tetragonal Mo₂RhAl (P4/mmm), on the lattice of Mo2RhCo; DFT (PBEsol); density of states within about 0.2 eV of the Fermi level 0.648 states/eV per atom; mean Fermi velocity 3.005 10⁵ m/s; shear modulus (Hill average) 118.5 GPa; Young's modulus (Hill average) 317.2 GPa; elastic constant C11 575.8 GPa; elastic constant C12 159.6 GPa
rhombohedral Au₂InSnSb₂ (R3m); DFT-LDA; density of states within about 0.2 eV of the Fermi level 0.446 states/eV per atom
Ti2CuGe (P4/mmm), +1% biaxial strain in the (001) plane, other dimensions held; DFT (PBEsol); density of states within about 0.2 eV of the Fermi level 1.015 states/eV per atom; mean Fermi velocity 2.586 10⁵ m/s; energy relative to the unstrained cell 2.607 meV/atom; mean in-plane stress, positive in tension 2.755 GPa
HfTaS2Se2 (Cm), sheet, 1 layer; r²SCAN+rVV10; density of states within about 0.2 eV of the Fermi level 0.373 states/eV per atom
rhombohedral GeSb₂Te₄ (R3̄m); revTPSS; density of states within about 0.2 eV of the Fermi level 0.330 states/eV per atom
trigonal La₃As₂P (P3̄m1); optB88-vdW; density of states within about 0.2 eV of the Fermi level 0.100 states/eV per atom
tetragonal LaZn₂HgSi (I4mm); HSE06 hybrid DFT; density of states within about 0.2 eV of the Fermi level 0.194 states/eV per atom
NbAl3 (Pm-3m); DFT-LDA; density of states within about 0.2 eV of the Fermi level 0.555 states/eV per atom; mean Fermi velocity 5.301 10⁵ m/s
tetragonal BaIrZn₃ (I4mm); r2SCAN meta-GGA; density of states within about 0.2 eV of the Fermi level 0.465 states/eV per atom; Drude plasma energy (mean over directions) 3.602 eV; Drude plasma energy (in the basal plane) 3.890 eV; Drude plasma energy (along c) 2.941 eV; resistivity times mean free path, ρλ (mean over directions) 18.51 10⁻¹⁶ Ω m²; resistivity times mean free path, ρλ (in the basal plane) 15.95 10⁻¹⁶ Ω m²
rhombohedral Sc₄Ru₃Ga (R3̄m); rMS-RPBEl; density of states within about 0.2 eV of the Fermi level 0.494 states/eV per atom
tetragonal Ba₂AgO₄ (001) surface (I4/mmm), 6.4 Å film; optB86b-vdW (remark: doubtful: the average over energy may be far from the value at the Fermi level itself, and can even change the other way); density of states within about 0.2 eV of the Fermi level 0.578 states/eV per atom
tetragonal YCo₂P₂ (I4/mmm), -1.6% biaxial strain in the (100) plane; AM05; density of states within about 0.2 eV of the Fermi level 0.546 states/eV per atom; spin polarisation near the Fermi level -16.86 %; largest spin moment on one atom 0.577 μB
NbO2 (Fmm2); rVV10; density of states within about 0.2 eV of the Fermi level 0.552 states/eV per atom; mean Fermi velocity 2.512 10⁵ m/s
orthorhombic MoRu₂ (Cmcm); DFT (PBEsol); density of states within about 0.2 eV of the Fermi level 0.989 states/eV per atom
orthorhombic PrNiC₂ (Amm2); MS-B86bl; density of states within about 0.2 eV of the Fermi level 0.614 states/eV per atom; mean Fermi velocity 1.883 10⁵ m/s; spin polarisation near the Fermi level 44.95 %; largest spin moment on one atom 2.068 μB
cubic HfFe₂Al (Fm3̄m), +2% uniaxial strain along [110], other dimensions held; DFT (PBEsol); density of states within about 0.2 eV of the Fermi level 1.029 states/eV per atom; mean Fermi velocity 2.027 10⁵ m/s; spin polarisation near the Fermi level -74.25 %; largest spin moment on one atom 0.526 μB; uniaxial stress, positive in tension 6.159 GPa